| crystal | space group | method | result |
|---|---|---|---|
| PtCoNi2B4 | Pm | DFT-PBEsol | cell volume 68.10 Å³; number of atoms in the cell 8; volume per atom 8.513 Å³ |
| AuIn2Sb2 | P-1 | PET-OMAD-S (machine-learned potential) | cell volume (10 atoms) 246.1 Å³; volume per atom 24.61 Å³ |
| MnNiP4 | P2/m | DFT (r2SCAN) | cell volume (Z = 1) 78.66 Å³ |
| CoAl5 | I4/mcm | DFT-PBEsol | cell volume 365.8 Å³; number of atoms in the cell 24 |